DFT results

| Compound | Space group | Functional | Effective longitudinal optical phonon frequency [meV] |
|---|---|---|---|
| GeInO6Sb | P42nm | r²SCAN | 74 |
| Be2O4Si | R-3 | r²SCAN | 124 |
| CaLa2O6Sn | R-3 | r²SCAN | 55 |
| BeCd4Se5 | I-4 | r2SCAN+rVV10 and r2SCAN | 27 |
| Hf2Ni4Sb4Ti | I-42m | r²SCAN | 31 |
| BaMg2P2 | P-3m1 | r2SCAN+rVV10 and r2SCAN | 35 |
| Cu2MgSiTe4 | I-42m | r2SCAN+rVV10 and r2SCAN | 33 |
| CrO4Zn | Cmcm | r²SCAN | 52 |